Q: What does r2SCAN+D3(BJ)-ATM give for LuAs₂O₄Cl [P4/mmm]?
A: The volume of the conventional unit cell is 108.1 Å³, the number of formula units Z is 1 and the volume per atom is 13.51 Å³.

Q: What does DFT (r2SCAN) give for GaNi₃Ce₄ [Pmm2]?
A: The volume of the conventional unit cell is 176.9 Å³ and the number of formula units Z is 1.